Calculated properties

When Cs3Np2OCl10 (C2/m, No. 12) is calculated with r2SCAN+U, the unit cell volume is 2230 Å³ and the number of formula units Z is 4.

When ZnBeGe2N4 (Pc, No. 7) is calculated with r²SCAN, the volume of the conventional unit cell is 163.8 Å³ and the number of atoms in the cell is 16.

When Mn4Si3S (R3, No. 146) is calculated with GGA-PBE, the cell volume (hexagonal axes) is 275.8 Å³, the number of formula units Z is 3 and the volume per atom is 11.49 Å³.

We ran r2SCAN+U on Li7TaMo4Tc3O24 (R3, No. 146) and found that its unit cell volume (hexagonal axes, 117 atoms) is 1213 Å³.

When Pd4Se5S3 (R3, No. 146) is calculated with PET-OMAD-S (machine-learned potential), the cell volume (hexagonal axes) is 662.9 Å³ and the number of formula units Z is 3.

We ran SevenNet-l3i5+D3(BJ) (machine-learned potential) on HfZrGeSiO8 (I-4, No. 82) and found that its unit cell volume is 244.6 Å³, its number of formula units Z is 2 and its volume per atom is 10.19 Å³.

When Nb3C2 (P-3m1) is calculated with rev-vdW-DF2, the cell volume is 64.88 Å³ and the number of atoms in the cell is 5.

When Nb7C2 (R-3m, No. 166) is calculated with r²SCAN, the cell volume (hexagonal axes) is 419.9 Å³ and the number of atoms in the cell is 27.

We ran MACE-MPA-0 (machine-learned potential) on Y3O4Br (P4/mmm) and found that its unit cell volume (8 atoms) is 141.0 Å³ and its volume per atom is 17.62 Å³.

We ran r²SCAN on TlInP2 (I-42d, No. 122) and found that its cell volume V (16 atoms) is 426.2 Å³.

We ran r2SCAN+rVV10 on Ba3Ag4Sn4 (Immm) and found that its unit cell volume (Z = 2) is 648.1 Å³.

We ran r²SCAN on CsRbAs2F8 (C2, No. 5) and found that its unit cell volume is 479.5 Å³, its number of formula units Z is 2 and its volume per atom is 19.98 Å³.

We ran r²SCAN on KRu(SO4)2 (C2/m, No. 12) and found that its unit-cell volume (24 atoms) is 329.0 Å³.

We ran PET-MAD-S 1.6 (machine-learned potential) on Mn5Si3 (P63/mcm, No. 193) and found that its conventional cell volume is 174.2 Å³ and its number of atoms in the cell is 16.

When 1T-HfS2 (P-3m1, No. 164) is calculated with PBE+D3(BJ), the unit cell volume is 64.94 Å³, the number of formula units Z is 1 and the volume per atom is 21.65 Å³.

When SrCaZr2O6 (Imm2, No. 44) is calculated with DFT-LDA, the unit cell volume is 260.1 Å³ and the number of formula units Z is 2.

When CuPd4O8 (R3m, No. 160) is calculated with MACE-MPA-0 (machine-learned potential), the cell volume (hexagonal axes, 39 atoms) is 501.4 Å³ and the volume per atom is 12.86 Å³.

We ran PET-OMAD-S (machine-learned potential) on In3AlP2Sb2 (P3m1, No. 156) and found that its cell volume (8 atoms) is 226.1 Å³.

We ran r2SCAN+rVV10 on RbAgUSe3 (Cmcm, No. 63) and found that its cell volume (24 atoms) is 682.1 Å³ and its volume per atom is 28.42 Å³.

We ran r²SCAN on LaRhIr2B2 (Cmmm, No. 65) and found that its cell volume is 165.7 Å³, its number of formula units Z is 2 and its volume per atom is 13.81 Å³.

When Bi16FeSn15O56 (C2/m) is calculated with GGA-PBEsol, the unit cell volume (176 atoms) is 2399 Å³ and the volume per atom is 13.63 Å³.

We ran PET-MAD-S 1.6 (machine-learned potential) on Cu2GeSSe2 (Imm2) and found that its unit cell volume is 245.8 Å³ and its number of atoms in the cell is 12.

We ran PET-MAD-S 1.6+D3(BJ) (machine-learned potential) on Zn7S5Se2 (I-4m2, No. 119) and found that its unit-cell volume is 563.5 Å³ and its number of formula units Z is 2.

We ran r²SCAN on LiSb3O8 (C2/c, No. 15) and found that its cell volume (48 atoms) is 537.1 Å³.